{"formula": "La1 Li1 P2 Sn1", "sg": "R-3m, No. 166", "xc": "r2SCAN", "magnetic moment [μB/formula unit]": 0.00}
{"formula": "Ag1 Ca1 Cl4 Cu1", "sg": "Pnma, No. 62", "xc": "r2SCAN", "magnetic moment [μB/formula unit]": 0.00}
{"formula": "ZrVFe", "sg": "Amm2", "xc": "PBE", "magnetic moment [μB/formula unit]": 0.00}
{"formula": "Pb3(BO3)2", "sg": "P-1", "xc": "HSE06", "magnetic moment [μB/formula unit]": 0.00}
{"formula": "Ac3 O8 Ru1", "sg": "C2/m, No. 12", "xc": "r2SCAN", "magnetic moment [μB/formula unit]": 0.00}
{"formula": "alpha-scandium oxyhydroxide", "xc": "HSE06", "magnetic moment [μB/formula unit]": 0.00}
{"formula": "Cd1 Cu1 F5", "sg": "C2/m, No. 12", "xc": "PBEsol", "remark": "another spin order may be lower", "magnetic moment [μB/formula unit]": 1.03}
{"formula": "Ni1 Pt6 W1", "sg": "I4/mmm, No. 139", "xc": "r2SCAN", "magnetic moment [μB/formula unit]": 0.00}